First-principles data

We ran DFT-r2SCAN on Na2PtSe2 (No. 36) and found that its conduction-band effective mass along a is 0.25 mₑ, its electron effective mass along c is 1.2 mₑ and its b-axis electron effective mass is 4.9 mₑ.